DFT-PBEsol gives HfTa3Nb4 (space group Cmmm) a unit cell volume of 287.7 Å³, a number of formula units Z of 2 and a volume per atom of 17.98 Å³. MACE-MPA-0 (machine-learned potential) predicts that In$_{2}$AlGaO$_{6}$ (space group Cm) has a unit-cell volume of 245.8 Å³, a number of atoms in the cell of 20 and a volume per atom of 12.29 Å³. WC gives CaGeN (space group P4/nmm) a cell volume V of 94.45 Å³ and a number of atoms in the cell of 6. DFT (r2SCAN) gives Ag$_{5}$BiS$_{6}$ (space group C2/m) a conventional cell volume (Z = 2) of 487.7 Å³ and a volume per atom of 20.32 Å³. DFT (r2SCAN) predicts that Sc$_{4}$SbTe$_{4}$ (space group I4/m) has a volume of the conventional unit cell (Z = 2) of 504.0 Å³ and a volume per atom of 28.00 Å³. DFT (r2SCAN) predicts that Y$_{2}$WN$_{4}$ (space group P2$_{1}$/c) has a cell volume V of 395.1 Å³ and a number of atoms in the cell of 28. DFT (r2SCAN) predicts that Cd$_{2}$BeSeTe$_{2}$ (space group Imm2) has a unit cell volume (Z = 2) of 342.5 Å³. r²SCAN+rVV10 gives TiRh$_{7}$ (space group Fm$\bar{3}$m) a unit cell volume of 437.7 Å³ and a number of formula units Z of 4.